Ir₆Y₂B (Fm3̄m, No. 225) was studied in r2SCAN, where its volume of the unit cell (Z = 4) equals 552.0 Å³ and its volume per atom equals 15.33 Å³. AgCo (P6̄m2, No. 187) was studied in EAM (force field), where its volume of the unit cell equals 28.56 Å³, its number of atoms in the cell equals 2 and its volume per atom equals 14.28 Å³. Within r2SCAN, GaRu₅Zr₂B₂ (P4/mbm, No. 127) is found to have a volume of the unit cell of 266.6 Å³ and a number of formula units Z of 2. Ni4FeS4 (P4mm) was studied in r2SCAN, where its volume of the unit cell (9 atoms) equals 137.4 Å³. Ga₂In₂SrBa₃O₁₀ (P1, No. 1) was studied in MACE-MPA-0 (machine-learned potential), where its volume of the unit cell equals 290.9 Å³, its number of formula units Z equals 1 and its volume per atom equals 16.16 Å³. Within r2SCAN, Mo₂CrS₄ (C2/c, No. 15) is found to have a volume of the unit cell (Z = 8) of 933.0 Å³ and a volume per atom of 16.66 Å³. Within r2SCAN, FePb2 (Fmmm) (remark: doubtful: the cell isn't fully relaxed) is found to have a volume of the unit cell (24 atoms) of 541.7 Å³ and a volume per atom of 22.57 Å³. Within PBEsol, Cr₃Si (Fm3̄m, No. 225) is found to have a volume of the unit cell of 180.5 Å³ and a number of formula units Z of 4. InErTe₂ (R3̄m, No. 166) was studied in r2SCAN, where its volume of the unit cell (hexagonal axes) equals 401.9 Å³ and its number of atoms in the cell equals 12. Within PBE, SnCdCe₂O₆ (R3, No. 146) is found to have a volume of the unit cell (hexagonal axes, 30 atoms) of 479.2 Å³. Bi₂Pb₂Ca (R3̄m, No. 166) was studied in PBEsol, where its volume of the unit cell (hexagonal axes, 15 atoms) equals 502.5 Å³. Within r2SCAN, Hg₄OS₃ (P4̄3m, No. 215) is found to have a volume of the unit cell (8 atoms) of 189.6 Å³.